Computed values

Bi3ScS6 (R-3) by Boltzmann equation in r2SCAN => proportion of κL due to wave-like phonon tunnelling at 300 K (Boltzmann equation, r2SCAN) 28.36 %, maximum-to-minimum directional phonon thermal conductivity ratio at 300 K from the r²SCAN functional 1.11, lowest directional κL at 300 K (r2SCAN) 1.08 W/(m·K), mean relative phonon linewidth at 300 K (r2SCAN) 6.0 %, Tr(κL)/3 at 300 K from DFT (r2SCAN) and the Boltzmann transport equation 1.16 W/(m·K)
Ca2ScSbO6 (P21/c, no. 14) by Boltzmann equation in r2SCAN => proportion of κL due to wave-like phonon tunnelling at 300 K (Boltzmann equation, r2SCAN) 7.75 %, lattice thermal conductivity anisotropy ratio κ_max/κ_min at 300 K (BTE, r2SCAN) 1.11, lowest directional κL at 300 K (r2SCAN) 6.68 W/(m·K), ⟨Γ/ω⟩ (phonon BTE, r2SCAN, 300 K) 1.80 %, Tr(κL)/3 at 300 K from DFT (r2SCAN) and the Boltzmann transport equation 6.93 W/(m·K)
TaNbW2S8 (Pmm2, no. 25) by Boltzmann equation in r2SCAN+rVV10 (remark: relaxed again to a b axis 9% shorter than its try's) => proportion of κL due to wave-like phonon tunnelling at 300 K (Boltzmann equation, r2SCAN) 0.21 %, ⟨Γ/ω⟩ (phonon BTE, r2SCAN, 300 K) 0.33 %
PbSnO3 (R-3, no. 148) by Boltzmann equation in r2SCAN+rVV10 => proportion of κL due to wave-like phonon tunnelling at 300 K (Boltzmann equation, r2SCAN) 2.29 %, lattice thermal conductivity anisotropy ratio κ_max/κ_min at 300 K (BTE, r2SCAN) 5.95, smallest principal value of the lattice thermal conductivity tensor at 300 K from the Boltzmann transport equation with r²SCAN 1.99 W/(m·K), ⟨Γ/ω⟩ (phonon BTE, r2SCAN, 300 K) 1.31 %, Tr(κL)/3 at 300 K from DFT (r2SCAN) and the Boltzmann transport equation 8.56 W/(m·K)